We ran r²SCAN on Ni5B3 (nickel boride) (space group I4/mcm) and found that its mean Bader atomic volume of nickel is 9.2 Å^3 and its mean Bader atomic volume of boron is 7.1 Å^3.